Formula & Space group & Theory & Result \\
\hline
HfSiO4 & F-43m & PET-OMat-S (machine-learned potential) & conventional cell volume 560.2 Å³; number of formula units Z 4 \\
LaNiZn & P-62m & DFT (r2SCAN) & volume of the unit cell 177.6 Å³; number of formula units Z 3; volume per atom 19.73 Å³ \\
RbK2GdNb2O8 & P-3m1 & DFT (r2SCAN) & volume of the unit cell 254.2 Å³; number of atoms in the cell 14 \\
InGaP2 & Pmn2_1 & DFT (PBEsol) & cell volume V 180.7 Å³; number of atoms in the cell 8 \\
Sn2S3Se & C2/m & r2SCAN+D3(BJ) & unit cell volume 578.3 Å³; number of formula units Z 4 \\
CsGeClI2 & Pmm2 & DFT (PBEsol) & conventional cell volume (10 atoms) 375.8 Å³ \\
TaSn2S5Se & P3m1 & PBE+D3(BJ) & conventional cell volume (Z = 1) 194.7 Å³ \\
GaYN2 & P-4m2 & DFT (PBEsol) & volume of the conventional unit cell 57.75 Å³; number of atoms in the cell 4; volume per atom 14.44 Å³ \\